First-principles data

r²SCAN run on LuMgIn (P-62m, #189) finished: net magnetic moment = 0.00 μB/atom
r²SCAN run on Li7N2Cl (R3m, #160) finished: net magnetic moment = 0.00 μB/atom
r2SCAN+U run on Ba2FeRuO6 (Fm-3m, #225) finished: net magnetic moment = 0.00 μB/atom
r²SCAN run on LuFe2Ge2 (Pbcm, #57) finished: net magnetic moment = 0.00 μB/atom
r²SCAN run on MoCoAgCu (F-43m, #216) finished: net magnetic moment = 0.34 μB/atom
r²SCAN run on LaAgTiO4 (P4/nmm, #129) finished: net magnetic moment = 0.00 μB/atom
HSE06 run on ThO(OH)Cl (P3m1, #156) finished: net magnetic moment = 0.00 μB/atom
r²SCAN run on SmSbTe (P4/nmm) (remark: 4f moments left out) finished: net magnetic moment = 0.00 μB/atom
PBE run on MgF2 (P42/mmc, #131) finished: net magnetic moment = 0.00 μB/atom
r²SCAN run on Co2AsP5 (C2/m, #12) finished: net magnetic moment = 0.00 μB/atom
r2SCAN+rVV10 run on AgYTe2 (P3m1, #156) finished: net magnetic moment = 0.00 μB/atom
r2SCAN+rVV10 run on MnNiSbSe (P3m1) finished: net magnetic moment = 0.00 μB/atom
RPBE run on Mn2CdSi(110) surface (P4/mmm, #123), slab thickness = 3.9 Å finished: net magnetic moment = 1.63 μB/atom
PBE+U run on NaMn3Nb4O12 (Im-3, #204) (remark: the magnetic order is undecided) finished: net magnetic moment = 0.71 μB/atom
r²SCAN run on LiCaCo4Si4 (P4/mmm) finished: net magnetic moment = 0.00 μB/atom
r²SCAN run on RaBaS2 (R-3m, #166) finished: net magnetic moment = 0.00 μB/atom